Compound & Symmetry & System & Theory & Remark & Result \\
\hline
C$_{10}$H$_{32}$CuN$_{2}$O$_{14}$P$_{4}$ & P$\bar{1}$, #2 & - & r2SCAN+rVV10 & - & onset of opposite-spin states below the top of the valence band 0.10 eV; energy separation between the spin-up and spin-down conduction band minima 3.45 eV \\
Br$_{4}$Ge$_{2}$Hg & Cm, #8 & - & r2SCAN+rVV10 & - & Hg 5d electron count per atom (filled states) 9.9; occupied Hg 5d band centre relative to the VBM -5.96 eV; Ge 4s electron count per atom (filled states) 1.9; occupied Ge 4s band centre relative to the VBM -6.88 eV; Ge 4p electron count per atom (filled states) 1.9; Br 4p electron count per atom (filled states) 5.3 \\
SeTe$_{2}$ & P6$_{3}$mc, #186 & O atom occupying a Se lattice site & r2SCAN+rVV10 with HSE06 band edges & - & number of unpaired spins in charge state 0 0.00; number of unpaired spins in charge state -1 1 \\
antiperovskite Mg$_{3}$NP & - & - & DFT (r2SCAN) & - & volume 14 Å^3/atom \\
CuHfTi & I4mm, #107 & - & DFT-PBEsol & - & K$_{0}$ 133 GPa \\
DyCrO3 & Pnma & - & r2SCAN+U & - & elastic modulus c$_{11}$ 348 GPa; elastic modulus c$_{12}$ 136 GPa; elastic modulus c$_{13}$ 172 GPa; elastic modulus c$_{22}$ 358 GPa; elastic modulus c$_{23}$ 126 GPa; elastic modulus c$_{33}$ 326 GPa \\
Al$_{4}$Co$_{3}$Fe & P4/mmm, #123 & - & OFR2 & - & total magnetic moment per atom 0.0 μB per atom \\
IrNiSr & Imma, #74 & - & hybrid DFT (HSE06) & - & E$_{form}$ -0.1 eV atom⁻¹ \\
In$_{3}$Se$_{8}$Y$_{3}$Zr & R$\bar{3}$m, #166 & hole carriers & r2SCAN + SOC & The undoped crystal's own electrons and holes change the coefficient by 10 μV/K or more up to 10¹⁸ per cm³ at 300 K, up to 10¹⁹ at 600 K and up to 10¹⁹ at 900 K, and the second set's often at heavier doping and lower temperature too. Those values hang on the gap, and on giving electrons and holes the same relaxation time. r2SCAN usually makes a gap too narrow. HSE06 gives these bands a gap of 0.48 eV & Seebeck coefficient S at T = 600 K and doping concentration 1e+18 cm⁻³ 138 uV/K; Seebeck coefficient S at T = 600 K and doping concentration 1e+19 cm⁻³ 189 uV/K; Seebeck coefficient S at T = 600 K and doping concentration 1e+20 cm⁻³ 78 uV/K \\
BaHf(PO4)2 & P-3m1 & - & DFT (r2SCAN) & has imaginary modes & optical permittivity ε$_{opt}$ 2.85; optical refractive index 1.69; linear birefringence 0.001; sub-gap reflectivity R 0.066; clamped-ion polarisability 16.4 Å³ per formula unit; highest polar LO phonon frequency 1212 1/cm \\
Al$_{7}$Ga$_{4}$Pu$_{3}$ & C2/m, #12 & - & DFT (r2SCAN) & - & plasma frequency ω$_{p}$ 1.64 eV; RMS Fermi velocity 1.96 ×10⁵ m/s; product of resistivity and mean free path 41.1 ×10⁻¹⁶ Ω m²; minimum unscreened plasma frequency 1.38 eV; maximum plasma frequency 1.77 eV; ρλ along the most favorable axis 35.8 ×10⁻¹⁶ Ω m² \\
VAu2Ag6 & C2/m & - & DFT-PBEsol & not the ground state & total magnetic moment per atom 0.3 μB per atom \\
CrPd4Au3 & I4/mmm & no spin & DFT (r2SCAN) & doubtful: it includes the strain energy of another functional's geometry & energy difference ΔE relative to the ferromagnetically initialised solution 1845 meV per Cr atom \\
In$_{2}$Ir$_{2}$Mg & Immm, #71 & - & DFT (r2SCAN) & - & reflectance (λ = 450 nm) 47 %; reflectance (λ = 550 nm) 50 %; reflectance (λ = 633 nm) 52 %; reflectance (λ = 650 nm) 53 % \\
NbTe$_{4}$ & P4/mcc, #124 & (100) face, d$_{slab}$ = 19.5 Å & DFT (r2SCAN) & - & electron work function 4.8 eV \\
BrCl$_{3}$PbSn & Cmcm, #63 & - & r2SCAN+rVV10 & - & E_above_hull 132 meV/atom; E$_{coh}$ per atom 3.12 eV atom⁻¹; density 4.09 g/cm³; E$_{form}$ (SOC) -1.067 eV atom⁻¹ \\
Ti3IrO & Cmcm & - & DFT (r2SCAN) & - & density 8.71 g/cm³; energy above the lowest-energy combination of other phases 0 meV/atom; E$_{coh}$ per atom 6.39 eV atom⁻¹; DOS at E$_{F}$ 0.66 per eV per atom \\
CdZnTe2 & I-42d & Te vacancy, in the growth that favours it most & r2SCAN+rVV10 with HSE06 band edges & - & E$_{f}$(q = +2, E$_{F}$ = E$_{VBM}$) 0.46 eV; E$_{f}$(q = +1, E$_{F}$ = E$_{VBM}$) 1.54 eV; E$_{f}$(q = 0, E$_{F}$ = E$_{VBM}$) 1.79 eV; E$_{f}$(q = -1, E$_{F}$ = E$_{VBM}$) 3.60 eV; E$_{f}$(q = -2, E$_{F}$ = E$_{VBM}$) 5.01 eV; E$_{f}$(q = -3, E$_{F}$ = E$_{VBM}$) 7.60 eV \\
C$_{15}$H$_{16}$N$_{2}$O$_{4}$ & P$\bar{1}$, #2 & - & r2SCAN+rVV10 & - & average electron effective mass 3.90 m_0 \\
MoPdPt & Cmme, #67 & 2/2 superlattice & AM05 & - & density of states within about 0.4 eV of the Fermi energy 0.755 states/eV per atom \\
AlCaY$_{2}$ & P4/mmm, #123 & - & DFT (r2SCAN) & - & E$_{form}$ -0.2 eV atom⁻¹ \\
YbSi2 & I41/amd & - & DFT (r2SCAN) & - & K$_{0}$ 71 GPa \\
Ge$_{2}$Hf$_{3}$Ni & Pnma, #62 & (100) face, d$_{slab}$ = 15.9 Å & HSEsol & - & theoretical band gap E$_{g}$ 0.0 eV \\
CrAu7 & Fm-3m & - & DFT (r2SCAN) & metallic, and in good metals electrons carry most of the heat & B/G ratio 5.67; longitudinal sound velocity 3.25 km/s; transverse wave speed c$_{T}$ 1.23 km/s; average speed of sound 1.39 km/s; θ$_{Debye}$ 160 K; theoretical minimum κ$_{L}$ 0.47 W m⁻¹ K⁻¹ \\